Compound, Space group, Method, Formation energy [eV/atom]
AlMn2Si, I4/mmm, DFT (r2SCAN), -0.31